r²SCAN+rVV10 run on Ag2ZnGeTe4 (#121) finished: mean free path above which phonons carry half of the heat at 300 K (Boltzmann transport, r²SCAN) = 20.0 nm, four-phonon scattering fraction for heat-carrying modes at 300 K from the Boltzmann transport equation with r2SCAN = 24.5 %